Simulation summary

monoclinic Cs3HIF [P2_1/m]
functional: r2SCAN+rVV10
energy offset between the first and second valence bands: 0.00 eV